{"formula": "Fe7C3", "sg": "Pnma", "xc": "r2SCAN", "nearest neighbours (Fe–C) [Å]": 1.93}
{"formula": "CsIn(HPO4)2", "sg": "P21/c", "xc": "r2SCAN", "nearest neighbours (H–O) [Å]": 0.98, "nearest neighbours (P–O) [Å]": 1.51, "nearest neighbours (In–O) [Å]": 2.13, "nearest neighbours (Cs–O) [Å]": 3.07}
{"formula": "InSn4Bi", "sg": "C2/m", "xc": "r2SCAN", "nearest neighbours (Sn–Sn) [Å]": 3.13, "nearest neighbours (In–Sn) [Å]": 3.18, "nearest neighbours (Sn–Bi) [Å]": 3.31}
{"formula": "Cu9Ti2O6(B2O5)2(BO3)2", "sg": "P-1", "xc": "r2SCAN", "nearest neighbours (B–O) [Å]": 1.34, "nearest neighbours (Ti–O) [Å]": 1.84, "nearest neighbours (Cu–O) [Å]": 1.86}
{"formula": "Th3Au3Pb4", "sg": "I-43d", "xc": "r2SCAN", "nearest neighbours (Au–Pb) [Å]": 2.90, "nearest neighbours (Th–Au) [Å]": 3.12}
{"formula": "Sc6CuIn3", "sg": "P21/m", "xc": "r2SCAN", "nearest neighbours (Sc–Cu) [Å]": 2.63, "nearest neighbours (Sc–In) [Å]": 2.91, "nearest neighbours (Sc–Sc) [Å]": 3.10}
{"formula": "MgAg2Zn", "sg": "Fm-3m", "xc": "r2SCAN", "nearest neighbours (Ag–Zn) [Å]": 2.78, "nearest neighbours (Mg–Ag) [Å]": 2.78}
{"formula": "Ti12In3Ga", "sg": "P4/mmm", "xc": "r2SCAN", "nearest neighbours (Ti–Ga) [Å]": 2.86, "nearest neighbours (Ti–Ti) [Å]": 2.86, "nearest neighbours (Ti–In) [Å]": 2.96}
{"formula": "BaPdPuSe3", "sg": "Cmcm", "xc": "r2SCAN+rVV10", "nearest neighbours (Pd–Se) [Å]": 2.55, "nearest neighbours (Pu–Se) [Å]": 2.82, "nearest neighbours (Ba–Se) [Å]": 3.23}
{"formula": "FeSnSbO6", "sg": "P42nm", "xc": "r2SCAN+U", "nearest neighbours (Sb–O) [Å]": 1.98, "nearest neighbours (Fe–O) [Å]": 2.02, "nearest neighbours (Sn–O) [Å]": 2.05}
{"formula": "Bi2RuO6", "sg": "C2/m", "xc": "r2SCAN", "nearest neighbours (Ru–O) [Å]": 1.77, "nearest neighbours (Bi–O) [Å]": 2.29}
{"formula": "B-type Dy2O3", "xc": "r2SCAN", "nearest neighbours (Dy–O) [Å]": 2.19}
{"formula": "Tl4CeSe4", "sg": "C2/m", "xc": "r2SCAN+rVV10", "nearest neighbours (Ce–Se) [Å]": 2.82, "nearest neighbours (Tl–Se) [Å]": 2.99}
{"formula": "ScMn2Al10", "sg": "Cmcm", "xc": "r2SCAN", "nearest neighbours (Mn–Al) [Å]": 2.53, "nearest neighbours (Al–Al) [Å]": 2.59, "nearest neighbours (Sc–Al) [Å]": 3.07}
{"formula": "Au8Al2Si", "sg": "Immm", "xc": "r2SCAN", "nearest neighbours (Au–Si) [Å]": 2.49, "nearest neighbours (Au–Al) [Å]": 2.69, "nearest neighbours (Au–Au) [Å]": 2.77}
{"formula": "Co2Ni4Ga2C", "sg": "P4/mmm", "xc": "r2SCAN", "nearest neighbours (Co–C) [Å]": 1.84, "nearest neighbours (Ni–C) [Å]": 1.86, "nearest neighbours (Ni–Ga) [Å]": 2.49, "nearest neighbours (Ni–Ni) [Å]": 2.49}
{"formula": "Y2Pt4InGe3", "sg": "P-4m2", "xc": "r2SCAN", "nearest neighbours (Pt–Ge) [Å]": 2.39, "nearest neighbours (Pt–In) [Å]": 2.67, "nearest neighbours (Y–Ge) [Å]": 3.17}
{"formula": "Sc6SbO12", "sg": "R-3", "xc": "r2SCAN", "nearest neighbours (Sb–O) [Å]": 1.98, "nearest neighbours (Sc–O) [Å]": 2.05}
{"formula": "C20H6F8N6O6", "sg": "P-1", "xc": "r2SCAN+rVV10", "nearest neighbours (C–H) [Å]": 1.08, "nearest neighbours (C–N) [Å]": 1.32, "nearest neighbours (C–O) [Å]": 1.32, "nearest neighbours (C–F) [Å]": 1.33}
{"formula": "SrRu4Bi12", "sg": "Im-3", "xc": "r2SCAN+rVV10", "nearest neighbours (Ru–Bi) [Å]": 2.71, "nearest neighbours (Sr–Bi) [Å]": 3.63}
{"formula": "C16H10CdN4O4S2", "sg": "P-1", "xc": "r2SCAN+rVV10", "nearest neighbours (N–H) [Å]": 1.01, "nearest neighbours (C–H) [Å]": 1.08, "nearest neighbours (C–O) [Å]": 1.26, "nearest neighbours (C–N) [Å]": 1.31, "nearest neighbours (C–C) [Å]": 1.38, "nearest neighbours (C–S) [Å]": 1.74}
{"formula": "Ba4SrSn3O12", "sg": "Im-3m", "xc": "r2SCAN", "nearest neighbours (Sn–O) [Å]": 1.95, "nearest neighbours (Sr–O) [Å]": 2.32, "nearest neighbours (Ba–O) [Å]": 3.02}
{"formula": "Sc3Mn2RuGe3", "sg": "Amm2", "xc": "r2SCAN", "nearest neighbours (Ru–Ge) [Å]": 2.53, "nearest neighbours (Mn–Ge) [Å]": 2.55, "nearest neighbours (Sc–Ge) [Å]": 2.75}
{"formula": "LiCa2ReN4", "sg": "P21/m", "xc": "r2SCAN", "nearest neighbours (Re–N) [Å]": 1.81, "nearest neighbours (Li–N) [Å]": 2.00, "nearest neighbours (Ca–N) [Å]": 2.46}